First-principles data

[PET-MAD-S 1.6 (machine-learned potential)] MgScAu2 in Fm-3m: conventional cell volume (16 atoms) = 297.5 Å³
[HISS] InGa2BP4 in R3m: conventional cell volume (hexagonal axes, Z = 3) = 457.7 Å³
[DFT-HSE06] BaLaTe2 in C2/m: conventional cell volume (8 atoms) = 302.3 Å³
[r2SCAN+D3(BJ)-ATM] Pd3Rh in Pm-3m: conventional cell volume = 57.95 Å³, number of formula units Z = 1, volume per atom = 14.49 Å³
[r2SCAN+rVV10] C15H21NO2 in P-1: conventional cell volume (78 atoms) = 624.0 Å³
[DFT-r2SCAN] Al3S4 in C2/m: conventional cell volume (Z = 2) = 246.1 Å³
[r2SCAN+rVV10] LiAl(CO3)2 in R-3: conventional cell volume (hexagonal axes, 30 atoms) = 255.3 Å³, volume per atom = 8.510 Å³
[DFT-PBEsol] NaMgVO4 in Cmcm: conventional cell volume (28 atoms) = 333.3 Å³
[DFT-r2SCAN] V3Co4Be7Si in Fm-3m: conventional cell volume = 1169 Å³, number of formula units Z = 8
[DFT-r2SCAN] Y2Ge3 in Fmmm: conventional cell volume (Z = 8) = 894.8 Å³
[r2SCAN+rVV10] strontium orthoborate (Sr3(BO3)2) in R-3c: conventional cell volume (hexagonal axes) = 874.5 Å³, number of formula units Z = 6
[DFT-r2SCAN] Ba2LaHfO6 in C2/m: conventional cell volume = 334.0 Å³, number of atoms in the cell = 20
[PET-MAD-S 1.6+D3(BJ) (machine-learned potential)] rock-salt BaSe in Fm-3m: conventional cell volume = 287.7 Å³, number of atoms in the cell = 8, volume per atom = 35.96 Å³
[DFT (LDA)] tetradymite Bi2Te2S: conventional cell volume (hexagonal axes, 15 atoms) = 448.1 Å³
[PBE+D3(BJ)] rhombohedral antimony(III) selenide in R-3m: conventional cell volume (hexagonal axes) = 394.1 Å³, number of atoms in the cell = 15
[DFT-r2SCAN] CuMnF6 in I4/mmm: conventional cell volume (Z = 2) = 217.4 Å³
[r2SCAN+rVV10] Ta2MoBAs in Cmcm: conventional cell volume = 292.0 Å³, number of atoms in the cell = 20
[PET-OMat-S (machine-learned potential)] CuZn2AlSe4 in I-42m: conventional cell volume = 366.2 Å³, number of atoms in the cell = 16
[DFT-r2SCAN] Pd3Zn2Al2 in R-3m: conventional cell volume (hexagonal axes) = 319.3 Å³, number of formula units Z = 3
[DFT-PBEsol] InAlPo2 in I4/mcm: conventional cell volume = 491.5 Å³, number of formula units Z = 4
[rVV10] Hf3S3Se2Te in P3m1: conventional cell volume = 225.7 Å³, number of atoms in the cell = 9, volume per atom = 25.08 Å³
[r2SCAN+rVV10] scheelite strontium tungstate in I41/a: conventional cell volume = 346.3 Å³, number of atoms in the cell = 24
[MS2] indium(III) nitride (InN): conventional cell volume (4 atoms) = 62.62 Å³
[DFT-PBEsol] PbZn3Se3Te in Pmm2: conventional cell volume = 218.2 Å³, number of atoms in the cell = 8
[r2SCAN+rVV10] RuSi4P4 in P1: conventional cell volume = 150.5 Å³, number of atoms in the cell = 9
[PET-OMat-S (machine-learned potential)] CoPdAu2In in P3m1: conventional cell volume (5 atoms) = 93.11 Å³
[DFT-r2SCAN] SrTaO3 in Pnma: conventional cell volume = 261.0 Å³, number of atoms in the cell = 20, volume per atom = 13.05 Å³
[DFT-PBEsol] post-aragonite barium carbonate: conventional cell volume = 129.2 Å³, number of formula units Z = 2, volume per atom = 12.92 Å³
[DFT-HSE06] Rb2Na2HfTe4 in C222: conventional cell volume (Z = 2) = 788.9 Å³
[PET-OMat-S (machine-learned potential)] YPt3B2 in P6/mmm: conventional cell volume (Z = 1) = 85.30 Å³
[MACE-MPA-0 (machine-learned potential)] SrPd5 in P6/mmm: conventional cell volume = 115.6 Å³, number of formula units Z = 1
[DFT-r2SCAN] CoUTe2 in P4/nmm: conventional cell volume = 185.8 Å³, number of atoms in the cell = 8, volume per atom = 23.23 Å³